First-principles data

We ran r2SCAN+rVV10 on Sb$_4$Te$_3$ (space group R$\bar{3}$m) and found that its root-mean-square displacement of Sb along one axis at 298 K is 0.120 angstrom and its root-mean-square displacement of Te along one axis at 298 K is 0.107 angstrom.